DFT results

monoclinic NdAl3B4O12 [C2/c] | r²SCAN | vibrational contribution to the entropy at 50 K: 8 J/(mol K) | vibrational contribution to the entropy at 100 K: 42 J/(mol K) | vibrational contribution to the entropy at 200 K: 138 J/(mol K) | vibrational contribution to the entropy at 298 K: 238 J/(mol K) | vibrational contribution to the entropy at 600 K: 488 J/(mol K) | vibrational contribution to the entropy at 1000 K: 714 J/(mol K)
PdSe2O6 [P21/c] | r²SCAN | vibrational contribution to the entropy at 50 K: 14.4 J/(mol K) | vibrational contribution to the entropy at 100 K: 46.8 J/(mol K) | vibrational contribution to the entropy at 200 K: 114.3 J/(mol K) | vibrational contribution to the entropy at 298 K: 171.9 J/(mol K) | vibrational contribution to the entropy at 600 K: 302.4 J/(mol K) | vibrational contribution to the entropy at 1000 K: 411.3 J/(mol K)
NbMnO3 [P-1] | r²SCAN+U | vibrational contribution to the entropy at 50 K: 4.5 J/(mol K) | vibrational contribution to the entropy at 100 K: 21.5 J/(mol K) | vibrational contribution to the entropy at 200 K: 62.0 J/(mol K) | vibrational contribution to the entropy at 298 K: 97.0 J/(mol K) | vibrational contribution to the entropy at 600 K: 173.0 J/(mol K) | vibrational contribution to the entropy at 1000 K: 234.5 J/(mol K)
La2H4S [R-3m] | r²SCAN | vibrational contribution to the entropy at 50 K: 10.5 J/(mol K) | vibrational contribution to the entropy at 100 K: 36.4 J/(mol K) | vibrational contribution to the entropy at 200 K: 81.2 J/(mol K) | vibrational contribution to the entropy at 298 K: 116.9 J/(mol K) | vibrational contribution to the entropy at 600 K: 203.0 J/(mol K) | vibrational contribution to the entropy at 1000 K: 281.4 J/(mol K)
SrMg3(CO3)4 [R32] | r²SCAN | vibrational contribution to the entropy at 50 K: 16 J/(mol K) | vibrational contribution to the entropy at 100 K: 70 J/(mol K) | vibrational contribution to the entropy at 200 K: 198 J/(mol K) | vibrational contribution to the entropy at 298 K: 306 J/(mol K) | vibrational contribution to the entropy at 600 K: 558 J/(mol K) | vibrational contribution to the entropy at 1000 K: 782 J/(mol K)
FeCu2GeSe4 [I-42m] | r²SCAN | vibrational contribution to the entropy at 50 K: 38.4 J/(mol K) | vibrational contribution to the entropy at 100 K: 107.2 J/(mol K) | vibrational contribution to the entropy at 200 K: 216.8 J/(mol K) | vibrational contribution to the entropy at 298 K: 290.4 J/(mol K) | vibrational contribution to the entropy at 600 K: 425.6 J/(mol K) | vibrational contribution to the entropy at 1000 K: 527.2 J/(mol K)
Sn2CuSr [Cmcm] | r²SCAN | vibrational contribution to the entropy at 50 K: 27.6 J/(mol K) | vibrational contribution to the entropy at 100 K: 73.2 J/(mol K) | vibrational contribution to the entropy at 200 K: 134.4 J/(mol K) | vibrational contribution to the entropy at 298 K: 172.8 J/(mol K) | vibrational contribution to the entropy at 600 K: 241.6 J/(mol K) | vibrational contribution to the entropy at 1000 K: 292.4 J/(mol K)
ZnMgSe2 [Pmn21] | r²SCAN+rVV10 | vibrational contribution to the entropy at 50 K: 18.4 J/(mol K) | vibrational contribution to the entropy at 100 K: 49.6 J/(mol K) | vibrational contribution to the entropy at 200 K: 101.6 J/(mol K) | vibrational contribution to the entropy at 298 K: 137.2 J/(mol K) | vibrational contribution to the entropy at 600 K: 204.4 J/(mol K) | vibrational contribution to the entropy at 1000 K: 254.8 J/(mol K)
RhScLa2O6 [P21/c] | r²SCAN | vibrational contribution to the entropy at 50 K: 15 J/(mol K) | vibrational contribution to the entropy at 100 K: 55 J/(mol K) | vibrational contribution to the entropy at 200 K: 141 J/(mol K) | vibrational contribution to the entropy at 298 K: 214 J/(mol K) | vibrational contribution to the entropy at 600 K: 368 J/(mol K) | vibrational contribution to the entropy at 1000 K: 491 J/(mol K)
Ru4SrSb12 [Im-3] | r²SCAN | vibrational contribution to the entropy at 50 K: 75 J/(mol K) | vibrational contribution to the entropy at 100 K: 236 J/(mol K) | vibrational contribution to the entropy at 200 K: 481 J/(mol K) | vibrational contribution to the entropy at 298 K: 641 J/(mol K) | vibrational contribution to the entropy at 600 K: 932 J/(mol K) | vibrational contribution to the entropy at 1000 K: 1146 J/(mol K)
Mn2Tb3C6 [P63/m] | r²SCAN | vibrational contribution to the entropy at 50 K: 19 J/(mol K) | vibrational contribution to the entropy at 100 K: 65 J/(mol K) | vibrational contribution to the entropy at 200 K: 155 J/(mol K) | vibrational contribution to the entropy at 298 K: 229 J/(mol K) | vibrational contribution to the entropy at 600 K: 387 J/(mol K) | vibrational contribution to the entropy at 1000 K: 518 J/(mol K)
MoCdTeO6 [P-421m] | r²SCAN+rVV10 | vibrational contribution to the entropy at 50 K: 22.5 J/(mol K) | vibrational contribution to the entropy at 100 K: 67.5 J/(mol K) | vibrational contribution to the entropy at 200 K: 147.6 J/(mol K) | vibrational contribution to the entropy at 298 K: 210.6 J/(mol K) | vibrational contribution to the entropy at 600 K: 344.7 J/(mol K) | vibrational contribution to the entropy at 1000 K: 453.6 J/(mol K)